Calculated properties

TaVSi6C8 (Pm), +3% uniaxial strain along [100] / LAK / calculated band gap: 0.00 eV
cubic BeSe(110)/cubic CdTe(110) stack / r²SCAN+rVV10 / work of separation: 0.196 J/m² / shortest distance across: 2.56 Å / interface dipole: 0.305 eV
FeIr3 (I4/mmm) / TM / net magnetic moment: 0.78 μB per atom
PdLa2As (No. 63) / r²SCAN+rVV10 / permittivity at 633 nm (ε1): 5.1 / permittivity at 633 nm (ε2): 10
TmH2Cl (No. 166) / r²SCAN+rVV10 / electrons per atom (filled shells, Tm 5d): 2.0 / electrons per atom (filled shells, H 1s): 1.2 / band centre from the valence band top (filled shells, H 1s): -4.45 eV / electrons per atom (filled shells, Cl 3p): 5.3 / band centre from the valence band top (filled shells, Cl 3p): -4.55 eV
SrAg2SnSe2S2 (C2), electrons / r²SCAN with spin–orbit coupling (remark: The undoped crystal's own electrons and holes change the coefficient by 10 μV/K or more up to 10¹⁸ per cm³ at 600 K and up to 10¹⁹ at 900 K, and the second set's often at heavier doping and lower temperature too. Those values hang on the gap, and on giving electrons and holes the same relaxation time. r2SCAN usually makes a gap too narrow. HSE06 gives these bands a gap of 0.83 eV) / highest power factor over relaxation time (with a coefficient of at least 100 microvolt per K, 300 K): 2.3 ×10¹⁰ W/(m K² s) / highest power factor over relaxation time (with a coefficient of at least 100 microvolt per K, 600 K): 6.1 ×10¹⁰ W/(m K² s) / highest power factor over relaxation time (with a coefficient of at least 100 microvolt per K, 900 K): 12 ×10¹⁰ W/(m K² s)
ordered CaTe0.5S0.5 (No. 194) / r²SCAN+rVV10 shifted to the HSE06 gap / refractive index at 589 nm (across c): 2.48 / refractive index at 589 nm (along c): 2.47
Co3GeAl2 (No. 123) / DFT-PBEsol / formation energy: -0.46 eV per atom
TiPoO4 (No. 18) / r²SCANh / calculated least direct gap: 2.39 eV / density: 7.15 g/cm³
Ni4TiZrHfAs4 (No. 6) / DFT-r2SCAN / elastic constant (C11): 217 GPa / elastic constant (C12): 102 GPa / elastic constant (C13): 101 GPa / elastic constant (C22): 232 GPa / elastic constant (C23): 111 GPa / elastic constant (C33): 263 GPa
gallium(III) telluride (No. 12) / r²SCAN+rVV10 / electrons per atom (filled shells, Ga 4s): 1.2 / band centre from the valence band top (filled shells, Ga 4s): -6.93 eV / electrons per atom (filled shells, Ga 4p): 1.9 / electrons per atom (filled shells, Te 5s): 1.7 / band centre from the valence band top (filled shells, Te 5s): -10.97 eV / electrons per atom (filled shells, Te 5p): 4.2
ordered Mg0.25Hg0.25Zn0.5Te (No. 156) / DFT-r2SCAN / lowest optical phonon at the zone centre (negative if imaginary): 23.44 cm⁻¹
Ir(111)/HfGeO4(112) / r²SCAN+rVV10 with HSE06 band edges / electron barrier: 2.96 eV
Ga2CoLi (No. 225) / r²SCAN+rVV10 / formation energy: -0.23 eV per atom
popovite (Cu5O10As2) / Boltzmann equation in r²SCAN+U / share of the lattice thermal conductivity that is tunnelling between modes at 300 K by the Boltzmann equation in r2SCAN+U: 18.00 % / mean width of the phonons, as a share of their frequency, at 300 K by the Boltzmann equation in r2SCAN+U: 4.00 %
Ti8C4O3 (No. 12), neutral vacant titanium site (next to 2 C and 3 O), 30-atom supercell, referenced to the pure elements / DFT-PBEsol / formation energy: 3.10 eV